Computed values

crystal & space group & functional & ρλ along the worst axis [×10⁻¹⁶ Ω m²] \\
\hline
tetragonal Ga₄AuCu₃Sr₂ & P4̄m2, no. 115 & DFT-r2SCAN & 27.3 \\
Sc2Hf2Al & Cmcm & DFT-r2SCAN & 57.6 \\
tetragonal Pt₃TiY₂Si₄ & P4̄m2, no. 115 & DFT-r2SCAN & 135 \\
monoclinic ZnAu₂La₂ & C2/m, no. 12 & DFT-r2SCAN & 23.3 \\
tetragonal SnIn₇Ba₂ & P4̄m2, no. 115 & DFT-r2SCAN & 108 \\